First-principles data

crystal	symmetry	functional	remark	result
Ca4N8Ta3Zr	R-3m	r2SCAN meta-GGA	-	elastic constant (C11) 425 GPa; elastic constant (C12) 96.8 GPa; elastic constant (C13) 99.7 GPa; elastic constant (C33) 393 GPa; elastic constant (C44) 144 GPa; elastic constant (C14) -16.6 GPa
InNi2SSe2	Cc	r2SCAN meta-GGA	-	elastic constant (C44) 23.7 GPa; elastic constant (C55) 23.3 GPa; elastic constant (C66) 29.6 GPa; elastic constant (C15) 11.4 GPa; elastic constant (C25) -8.4 GPa; elastic constant (C35) 5.4 GPa
kröhnkite-type Na2Mn(SO4)2·2H2O	-	r2SCAN+U	-	elastic constant (C46) -1.8 GPa
IrNiRuTi	Pmmm	r2SCAN meta-GGA	-	elastic constant (C11) 339 GPa; elastic constant (C12) 223 GPa; elastic constant (C13) 220 GPa; elastic constant (C22) 400 GPa; elastic constant (C23) 175 GPa; elastic constant (C33) 418 GPa
Ga3TaZr4	I4/mcm	r2SCAN meta-GGA	-	elastic constant (C11) 229 GPa; elastic constant (C12) 90.2 GPa; elastic constant (C13) 73.0 GPa; elastic constant (C33) 207 GPa; elastic constant (C44) 43.1 GPa; elastic constant (C66) 91.7 GPa
BrN3Pb	Pnma	r2SCAN meta-GGA	-	elastic constant (C11) 42.1 GPa; elastic constant (C12) 28.8 GPa; elastic constant (C13) 20.0 GPa; elastic constant (C22) 56.3 GPa; elastic constant (C23) 20.1 GPa; elastic constant (C33) 30.3 GPa
C6H8Cu2I2N2	P-1	r2SCAN+rVV10	-	elastic constant (C44) 11.5 GPa; elastic constant (C55) 8.8 GPa; elastic constant (C66) 5.4 GPa; elastic constant (C14) 2.7 GPa; elastic constant (C15) 0.1 GPa; elastic constant (C16) 2.0 GPa
ErMn6Ge6	P6/mmm	r2SCAN meta-GGA	-	elastic constant (C11) 268 GPa; elastic constant (C12) 64.5 GPa; elastic constant (C13) 58.8 GPa; elastic constant (C33) 319 GPa; elastic constant (C44) 83.8 GPa
GaPdY2	P2_1/m	r2SCAN meta-GGA	-	elastic constant (C46) 3.4 GPa
Ca2Ni2Rh	Immm	r2SCAN meta-GGA	-	elastic constant (C11) 184 GPa; elastic constant (C12) 84.2 GPa; elastic constant (C13) 34.0 GPa; elastic constant (C22) 149 GPa; elastic constant (C23) 40.6 GPa; elastic constant (C33) 123 GPa
AgIn2Mg	I4/mmm	r2SCAN meta-GGA	elastically unstable	elastic constant (C11) 85.9 GPa; elastic constant (C12) 39.9 GPa; elastic constant (C13) 39.0 GPa; elastic constant (C33) 83.4 GPa; elastic constant (C44) -1.6 GPa; elastic constant (C66) 14.5 GPa
H5Li4Tc	I4/m	r2SCAN meta-GGA	-	elastic constant (C16) -12.2 GPa
Pd2SnU2	P4/mbm	r2SCAN meta-GGA	-	elastic constant (C11) 134 GPa; elastic constant (C12) 71.8 GPa; elastic constant (C13) 83.6 GPa; elastic constant (C33) 118 GPa; elastic constant (C44) 41.1 GPa; elastic constant (C66) 38.7 GPa
AuBa6Sr2	Fm-3m	r2SCAN meta-GGA	-	elastic constant (C11) 13.0 GPa; elastic constant (C12) 8.4 GPa; elastic constant (C44) 7.8 GPa
B2GeIr5Sc2	P4/mbm	r2SCAN meta-GGA	-	elastic constant (C11) 419 GPa; elastic constant (C12) 169 GPa; elastic constant (C13) 176 GPa; elastic constant (C33) 397 GPa; elastic constant (C44) 117 GPa; elastic constant (C66) 153 GPa
ZnCoTe3O8	C2	r2SCAN+U	-	elastic constant (C44) 19.5 GPa; elastic constant (C55) 38.8 GPa; elastic constant (C66) 16.3 GPa; elastic constant (C15) 1.7 GPa; elastic constant (C25) 6.5 GPa; elastic constant (C35) 1.1 GPa
C3Mo2Ti2	C2/m	r2SCAN meta-GGA	-	elastic constant (C44) 150 GPa; elastic constant (C55) 144 GPa; elastic constant (C66) 176 GPa; elastic constant (C15) 42.2 GPa; elastic constant (C25) 2.7 GPa; elastic constant (C35) 65.4 GPa
CaF8In2	C2/m	r2SCAN meta-GGA	-	elastic constant (C44) 17.8 GPa; elastic constant (C55) 44.5 GPa; elastic constant (C66) 26.0 GPa; elastic constant (C15) -28.6 GPa; elastic constant (C25) 13.1 GPa; elastic constant (C35) 11.2 GPa
LaSi4Y2	Immm	r2SCAN meta-GGA	-	elastic constant (C44) 63.2 GPa; elastic constant (C55) 53.5 GPa; elastic constant (C66) 91.8 GPa
AuInPtRh	Pmmm	r2SCAN meta-GGA	-	elastic constant (C11) 232 GPa; elastic constant (C12) 175 GPa; elastic constant (C13) 161 GPa; elastic constant (C22) 241 GPa; elastic constant (C23) 148 GPa; elastic constant (C33) 242 GPa
Sc5Zr4N10	C2/m	r2SCAN meta-GGA	-	elastic constant (C46) -4.3 GPa
Al6MgZn2	C2/m	r2SCAN meta-GGA	-	elastic constant (C44) 39.5 GPa; elastic constant (C55) 33.8 GPa; elastic constant (C66) 32.4 GPa; elastic constant (C15) 0.9 GPa; elastic constant (C25) 0.1 GPa; elastic constant (C35) 0.5 GPa
C14H13NO6Zn	P-1	r2SCAN+rVV10	-	elastic constant (C11) 37.5 GPa; elastic constant (C12) 25.8 GPa; elastic constant (C13) 39.1 GPa; elastic constant (C22) 58.1 GPa; elastic constant (C23) 35.4 GPa; elastic constant (C33) 72.6 GPa
MnPd6Rh	C2/m	r2SCAN meta-GGA	-	elastic constant (C44) 95.7 GPa; elastic constant (C55) 55.7 GPa; elastic constant (C66) 91.8 GPa; elastic constant (C15) -23.6 GPa; elastic constant (C25) -1.0 GPa; elastic constant (C35) 26.3 GPa